r²SCAN+rVV10 gives a film of tetragonal Rb2HgO2(101) on monoclinic BiVO4(11-1), lattice match 2 a work of separation of 0.533 J/m², a smallest cross-interface atomic separation of 2.27 Å and an interface dipole Δ of -2.15 eV.

r²SCAN with spin–orbit coupling gives CaCdGe (P-62m) (remark: The undoped crystal's own electrons and holes change the coefficient by 10 μV/K or more up to 10²⁰ per cm³ at 300 K, up to 10²⁰ at 600 K and up to 10²⁰ at 900 K, and the second set's often at heavier doping and lower temperature too. Those values, of which some even have their sign reversed, hang on the overlap, and on giving electrons and holes the same relaxation time. r2SCAN can close a real gap. HSE06 gives these bands no gap) an a-axis electrical conductivity per relaxation time σ/τ of the undoped material at 300 K of 12 ×10¹⁸ per Ω m s, an a-axis electrical conductivity per relaxation time σ/τ of the undoped material at 600 K of 16 ×10¹⁸ per Ω m s, an a-axis electrical conductivity per relaxation time σ/τ of the undoped material at 900 K of 22 ×10¹⁸ per Ω m s, a σc/τ (undoped, 300 K) of 25 ×10¹⁸ per Ω m s, a σc/τ (undoped, 600 K) of 29 ×10¹⁸ per Ω m s and a σc/τ (undoped, 900 K) of 35 ×10¹⁸ per Ω m s.

r2SCAN gives triclinic Co5 Mn24 (P1) a modulus of rigidity of 56.4 GPa, a modulus of elasticity in tension of 138 GPa, a Poisson coefficient of 0.22, a D_calc of 6.91 g/cm^3, a bulk modulus (K) of 83.3 GPa and an AU of 0.50.

HSE06 with spin–orbit coupling predicts that valence-band holes in hexagonal Au1 Lu1 Si1 (P-6m2) has an absolute Seebeck coefficient S(T = 900 K) at doping level N = 1e+18 cm⁻³ of -21 uV/K, an absolute Seebeck coefficient S(T = 900 K) at doping level N = 1e+19 cm⁻³ of -20 uV/K, an absolute Seebeck coefficient S(T = 900 K) at doping level N = 1e+20 cm⁻³ of -18 uV/K and an absolute Seebeck coefficient S(T = 900 K) at doping level N = 1e+21 cm⁻³ of 13 uV/K.

r2SCAN gives monoclinic ordered BeGeAs0.5P1.5 (C2) (temperature: 600 K) an intragrain lattice thermal conductivity along a for a grain size of 100 nm of 9.3 W m⁻¹ K⁻¹, a lattice thermal conductivity along the b axis within a single 100 nm grain of 9.0 W m⁻¹ K⁻¹ and a c-axis lattice thermal conductivity of a single 100 nm grain of 9.2 W m⁻¹ K⁻¹.

r2SCAN gives monoclinic Cl2 Cs3 F6 Sb1 (C2/m) a conduction-band effective mass of 1.30 mₑ.

r2SCAN predicts that Sr3La(CN2)2F5 (Cm) has a constant-volume specific heat (Cv, 298 K) of 0.513 J g⁻¹ K⁻¹.

r²SCAN with spin–orbit coupling gives orthorhombic Fe1 Ir1 Ru1 Ta1 (Pmmm) a Fe orbital moment for magnetization along the b axis of 0.058 μB.

r2SCAN predicts that orthorhombic Pd1 Pt5 Sc6 (Cmmm) has a colour parameter L* of 78, an a* of -7, a CIELAB b* of 42 and a C* of 42.

DD-r²SCANH with spin-orbit coupling predicts that rhombohedral Al4 Cd1 P4 S1 (R3m) has a theoretical electronic band gap of 2.77 eV.

r2SCAN predicts that CuHgSeCl (Pbam) has a formation energy relative to the convex hull of 2 meV/atom, a cohesive energy of the solid of 2.52 eV per atom, a D_calc of 6.54 g/cm^3 and a heat of formation with spin-orbit effects included of -0.472 eV per atom. In experiments on CuHgSeCl (orthorhombic), the density is 6.71 g/cm³.

BEEF-vdW predicts that a 2D sheet of monoclinic Bi1 Ga1 Sb2 Te6 (Cm) (number of layers: 2) has a theoretical electronic band gap of 0.48 eV.

r²SCAN with HSE06 band edges gives a Pt-on-Ba antisite in cubic Ba2 O6 Pt1 Zr1 (Fm-3m) an unpaired electron number in the q = +1 state of 1 and an unpaired electron number in the q = 0 state of 0.00.

r²SCAN+rVV10 predicts that monoclinic C4H20MnN4Te2 (C2/c) has an elastic constant C44 of 10.3 GPa, an elastic constant C55 of 5.6 GPa, an elastic constant C66 of 2.8 GPa, an elastic constant C15 of 5.6 GPa, an elastic constant C25 of -2.2 GPa and an elastic constant C35 of -4.8 GPa.

r²SCAN with spin–orbit coupling predicts that conduction electrons in trigonal ordered CuIn0.5Ga0.5O2 (P-3m1) (remark: The undoped crystal's own electrons and holes change the coefficient by 10 μV/K or more up to 10¹⁹ per cm³ at 900 K, and the second set's often at heavier doping and lower temperature too. Those values hang on the gap, and on giving electrons and holes the same relaxation time. r2SCAN usually makes a gap too narrow. HSE06 gives these bands a gap of 1.86 eV) has a (S²σ/τ)_max at T = 300 K of 2.9 ×10¹⁰ W/(m K² s), a (S²σ/τ)_max at T = 600 K of 8.0 ×10¹⁰ W/(m K² s) and a (S²σ/τ)_max at T = 900 K of 14 ×10¹⁰ W/(m K² s).

r²SCAN+U+rVV10 predicts that monoclinic Cl6 Cu1 K2 V1 (C2) has a theoretical minimum direct band gap of 0.52 eV.